DFT results

With r2SCAN+rVV10 shifted to the HSE06 gap, we obtain for monoclinic Ag2Sn3Te4 in C2/m a computed absorption onset energy minus bandgap of 0.49 eV, an optical absorption edge at 10 μm⁻¹ (direct transitions only) of 1.21 eV, an optical absorption coefficient for vertical transitions at a wavelength of 589 nm of 78 per μm and an ideal solar cell efficiency for a 0.5 μm thick absorber with direct absorption only of 7.4 %.
With r2SCAN shifted to the HSE06 gap, we obtain for monoclinic Cu2ZnSiSe2S2 in C2 a computed absorption onset energy minus bandgap of 0.10 eV, an optical absorption edge at 10 μm⁻¹ (direct transitions only) of 3.12 eV, an optical absorption coefficient for vertical transitions at a wavelength of 589 nm of 0.68 per μm and an ideal solar cell efficiency for a 0.5 μm thick absorber with direct absorption only of 18.1 %.
With r2SCAN+rVV10 shifted to the HSE06 gap, we obtain for K2UAs2Se6 in P-1 a computed absorption onset energy minus bandgap of 0.03 eV, an optical absorption edge at 10 μm⁻¹ (direct transitions only) of 3.42 eV, an optical absorption coefficient for vertical transitions at a wavelength of 589 nm of 0.00 per μm and an ideal solar cell efficiency for a 0.5 μm thick absorber with direct absorption only of 7.7 %.
With r2SCAN+rVV10 shifted to the HSE06 gap, we obtain for monoclinic Sr3Pr2UP6 in C2/m (remark: 4f levels left out) a computed absorption onset energy minus bandgap of 0.08 eV, an optical absorption edge at 10 μm⁻¹ (direct transitions only) of 1.61 eV, an optical absorption coefficient for vertical transitions at a wavelength of 589 nm of 31 per μm and an ideal solar cell efficiency for a 0.5 μm thick absorber with direct absorption only of 30.1 %.
Calculations on monoclinic AcCoN3 in C2/m with r2SCAN shifted to the HSE06 gap yield a computed absorption onset energy minus bandgap of 0.21 eV, an optical absorption edge at 10 μm⁻¹ (direct transitions only) of 1.92 eV and an ideal solar cell efficiency for a 0.5 μm thick absorber with direct absorption only of 23.1 %.
Calculations on trigonal Gd2GeI2 in P-3m1 with r2SCAN+rVV10 shifted to the HSE06 gap yield a computed absorption onset energy minus bandgap of 0.29 eV, an optical absorption edge at 10 μm⁻¹ (direct transitions only) of 0.87 eV, an optical absorption coefficient for vertical transitions at a wavelength of 589 nm of 22 per μm and an ideal solar cell efficiency for a 0.5 μm thick absorber with direct absorption only of 12.2 %.
With r2SCAN+U shifted to the HSE06 gap, we obtain for triclinic Ca3Y9Al18CrSiO48 in P1 a computed absorption onset energy minus bandgap of 0.03 eV, an optical absorption edge at 10 μm⁻¹ (direct transitions only) of 7.06 eV, an optical absorption coefficient for vertical transitions at a wavelength of 589 nm of 4.0 per μm and an ideal solar cell efficiency for a 0.5 μm thick absorber with direct absorption only of 24.4 %.
Calculations on monoclinic Tl2NpPuS4 in P2/m with r2SCAN+rVV10 shifted to the HSE06 gap yield a computed absorption onset energy minus bandgap of 0.25 eV, an optical absorption edge at 10 μm⁻¹ (direct transitions only) of 2.28 eV, an optical absorption coefficient for vertical transitions at a wavelength of 589 nm of 5.0 per μm and an ideal solar cell efficiency for a 0.5 μm thick absorber with direct absorption only of 21.8 %.
Calculations on orthorhombic Sr2ZrTe4 in Pbam with r2SCAN+rVV10 shifted to the HSE06 gap yield a computed absorption onset energy minus bandgap of 0.42 eV, an optical absorption edge at 10 μm⁻¹ (direct transitions only) of 1.99 eV, an optical absorption coefficient for vertical transitions at a wavelength of 589 nm of 16 per μm and an ideal solar cell efficiency for a 0.5 μm thick absorber with direct absorption only of 20.3 %.
Calculations on rhombohedral AlGePo in R-3m with r2SCAN+rVV10 shifted to the HSE06 gap yield a computed absorption onset energy minus bandgap of 0.71 eV, an optical absorption edge at 10 μm⁻¹ (direct transitions only) of 2.43 eV, an optical absorption coefficient for vertical transitions at a wavelength of 589 nm of 6.7 per μm and an ideal solar cell efficiency for a 0.5 μm thick absorber with direct absorption only of 13.1 %.
Calculations on orthorhombic Cs2Te in Pnma with r2SCAN+rVV10 shifted to the HSE06 gap yield a computed absorption onset energy minus bandgap of 0.35 eV, an optical absorption edge at 10 μm⁻¹ (direct transitions only) of 3.46 eV, an optical absorption coefficient for vertical transitions at a wavelength of 589 nm of 0.00 per μm and an ideal solar cell efficiency for a 0.5 μm thick absorber with direct absorption only of 5.7 %.
With r2SCAN+rVV10 shifted to the HSE06 gap, we obtain for In4SeS3 in Pmn21 a computed absorption onset energy minus bandgap of 0.47 eV, an optical absorption edge at 10 μm⁻¹ (direct transitions only) of 2.23 eV, an optical absorption coefficient for vertical transitions at a wavelength of 589 nm of 3.3 per μm and an ideal solar cell efficiency for a 0.5 μm thick absorber with direct absorption only of 18.0 %.
With r2SCAN+rVV10 shifted to the HSE06 gap, we obtain for monoclinic Tl2AgPaS4 in P2/m a computed absorption onset energy minus bandgap of 0.18 eV, an optical absorption edge at 10 μm⁻¹ (direct transitions only) of 2.16 eV, an optical absorption coefficient for vertical transitions at a wavelength of 589 nm of 8.0 per μm and an ideal solar cell efficiency for a 0.5 μm thick absorber with direct absorption only of 27.0 %.
Calculations on triclinic Ti2ON2 in P1 with r2SCAN shifted to the HSE06 gap yield a computed absorption onset energy minus bandgap of 0.36 eV, an optical absorption edge at 10 μm⁻¹ (direct transitions only) of 2.89 eV, an optical absorption coefficient for vertical transitions at a wavelength of 589 nm of 0.20 per μm and an ideal solar cell efficiency for a 0.5 μm thick absorber with direct absorption only of 14.1 %.
Calculations on tetragonal K4U3MoO12 in I4/mmm with r2SCAN+U shifted to the HSE06 gap yield a computed absorption onset energy minus bandgap of 0.40 eV, an optical absorption edge at 10 μm⁻¹ (direct transitions only) of 2.38 eV, an optical absorption coefficient for vertical transitions at a wavelength of 589 nm of 0.44 per μm and an ideal solar cell efficiency for a 0.5 μm thick absorber with direct absorption only of 16.6 %.
Calculations on monoclinic AuNpO2(TeO3)2 in C2/m with r2SCAN+rVV10 shifted to the HSE06 gap yield a computed absorption onset energy minus bandgap of 0.02 eV, an optical absorption edge at 10 μm⁻¹ (direct transitions only) of 1.57 eV, an optical absorption coefficient for vertical transitions at a wavelength of 589 nm of 6.6 per μm and an ideal solar cell efficiency for a 0.5 μm thick absorber with direct absorption only of 30.4 %.
Calculations on orthorhombic AgVSe2 in Pbcm with r2SCAN shifted to the HSE06 gap yield a computed absorption onset energy minus bandgap of 0.15 eV, an optical absorption edge at 10 μm⁻¹ (direct transitions only) of 1.55 eV, an optical absorption coefficient for vertical transitions at a wavelength of 589 nm of 18 per μm and an ideal solar cell efficiency for a 0.5 μm thick absorber with direct absorption only of 28.7 %.
With r2SCAN shifted to the HSE06 gap, we obtain for La2HgO2S2 in P42/nmc a computed absorption onset energy minus bandgap of 0.04 eV, an optical absorption edge at 10 μm⁻¹ (direct transitions only) of 3.34 eV, an optical absorption coefficient for vertical transitions at a wavelength of 589 nm of 0.00 per μm and an ideal solar cell efficiency for a 0.5 μm thick absorber with direct absorption only of 8.8 %.
With r2SCAN shifted to the HSE06 gap, we obtain for Li3PdF6 in R-3 a computed absorption onset energy minus bandgap of 0.02 eV, an optical absorption edge at 10 μm⁻¹ (direct transitions only) of 2.22 eV, an optical absorption coefficient for vertical transitions at a wavelength of 589 nm of 0.00 per μm and an ideal solar cell efficiency for a 0.5 μm thick absorber with direct absorption only of 7.8 %.
With r2SCAN+rVV10 shifted to the HSE06 gap, we obtain for Na3Dy3SnSe8 in R-3m (remark: 4f levels left out) a computed absorption onset energy minus bandgap of 0.03 eV, an optical absorption edge at 10 μm⁻¹ (direct transitions only) of 2.69 eV, an optical absorption coefficient for vertical transitions at a wavelength of 589 nm of 3.7 per μm and an ideal solar cell efficiency for a 0.5 μm thick absorber with direct absorption only of 22.8 %.
With r2SCAN+rVV10 shifted to the HSE06 gap, we obtain for monoclinic CsTaI6 in C2/c a computed absorption onset energy minus bandgap of 0.08 eV, an optical absorption edge at 10 μm⁻¹ (direct transitions only) of 1.89 eV, an optical absorption coefficient for vertical transitions at a wavelength of 589 nm of 24 per μm and an ideal solar cell efficiency for a 0.5 μm thick absorber with direct absorption only of 27.6 %.
Calculations on trigonal NaLi2CeSb2 in P-3m1 with r2SCAN shifted to the HSE06 gap yield a computed absorption onset energy minus bandgap of 0.66 eV, an optical absorption edge at 10 μm⁻¹ (direct transitions only) of 1.49 eV, an optical absorption coefficient for vertical transitions at a wavelength of 589 nm of 34 per μm and an ideal solar cell efficiency for a 0.5 μm thick absorber with direct absorption only of 13.9 %.
Calculations on monoclinic Na2Bi2US6 in C2/m with r2SCAN+rVV10 shifted to the HSE06 gap yield a computed absorption onset energy minus bandgap of 0.11 eV, an optical absorption edge at 10 μm⁻¹ (direct transitions only) of 4.32 eV, an optical absorption coefficient for vertical transitions at a wavelength of 589 nm of 0.00 per μm and an ideal solar cell efficiency for a 0.5 μm thick absorber with direct absorption only of 4.5 %.
With r2SCAN+rVV10 shifted to the HSE06 gap, we obtain for Sn2O3 in C2/m a computed absorption onset energy minus bandgap of 0.60 eV, an optical absorption edge at 10 μm⁻¹ (direct transitions only) of 2.70 eV, an optical absorption coefficient for vertical transitions at a wavelength of 589 nm of 0.00 per μm and an ideal solar cell efficiency for a 0.5 μm thick absorber with direct absorption only of 7.5 %.
With r2SCAN shifted to the HSE06 gap, we obtain for rhombohedral CeHO in R-3m a computed absorption onset energy minus bandgap of 0.03 eV, an optical absorption edge at 10 μm⁻¹ (direct transitions only) of 2.55 eV, an optical absorption coefficient for vertical transitions at a wavelength of 589 nm of 0.00 per μm and an ideal solar cell efficiency for a 0.5 μm thick absorber with direct absorption only of 12.1 %.
With r2SCAN+rVV10 shifted to the HSE06 gap, we obtain for monoclinic HfS2Cl2 in C2/m a computed absorption onset energy minus bandgap of 0.74 eV, an optical absorption edge at 10 μm⁻¹ (direct transitions only) of 4.37 eV, an optical absorption coefficient for vertical transitions at a wavelength of 589 nm of 0.00 per μm and an ideal solar cell efficiency for a 0.5 μm thick absorber with direct absorption only of 4.8 %.
Calculations on rhombohedral ordered AgI0.8Cl0.2 in R3m with r2SCAN+rVV10 shifted to the HSE06 gap yield a computed absorption onset energy minus bandgap of 0.07 eV, an optical absorption edge at 10 μm⁻¹ (direct transitions only) of 3.99 eV, an optical absorption coefficient for vertical transitions at a wavelength of 589 nm of 0.00 per μm and an ideal solar cell efficiency for a 0.5 μm thick absorber with direct absorption only of 16.0 %.
With r2SCAN+rVV10 shifted to the HSE06 gap, we obtain for trigonal KTlTcBr6 in P-31c a computed absorption onset energy minus bandgap of 0.20 eV, an optical absorption edge at 10 μm⁻¹ (direct transitions only) of 2.52 eV, an optical absorption coefficient for vertical transitions at a wavelength of 589 nm of 0.00 per μm and an ideal solar cell efficiency for a 0.5 μm thick absorber with direct absorption only of 13.5 %.
Calculations on stibnite-type BiSbSe3 with r2SCAN shifted to the HSE06 gap+SOC yield a computed absorption onset energy minus bandgap of 0.05 eV, an optical absorption edge at 10 μm⁻¹ (direct transitions only) of 1.49 eV, an optical absorption coefficient for vertical transitions at a wavelength of 589 nm of 38 per μm and an ideal solar cell efficiency for a 0.5 μm thick absorber with direct absorption only of 29.4 %.
With r2SCAN+rVV10 shifted to the HSE06 gap, we obtain for NaPtI4 in C2/m a computed absorption onset energy minus bandgap of 0.30 eV, an optical absorption edge at 10 μm⁻¹ (direct transitions only) of 1.11 eV, an optical absorption coefficient for vertical transitions at a wavelength of 589 nm of 8.6 per μm and an ideal solar cell efficiency for a 0.5 μm thick absorber with direct absorption only of 17.5 %.
Calculations on monoclinic In2S3 in P21/m with r2SCAN shifted to the HSE06 gap yield a computed absorption onset energy minus bandgap of 0.26 eV, an optical absorption edge at 10 μm⁻¹ (direct transitions only) of 3.38 eV, an optical absorption coefficient for vertical transitions at a wavelength of 589 nm of 0.00 per μm and an ideal solar cell efficiency for a 0.5 μm thick absorber with direct absorption only of 10.4 %.
Calculations on trigonal BaPaTaS6 in P-31c with r2SCAN+rVV10 shifted to the HSE06 gap yield a computed absorption onset energy minus bandgap of 0.07 eV, an optical absorption edge at 10 μm⁻¹ (direct transitions only) of 2.82 eV, an optical absorption coefficient for vertical transitions at a wavelength of 589 nm of 0.00 per μm and an ideal solar cell efficiency for a 0.5 μm thick absorber with direct absorption only of 11.7 %.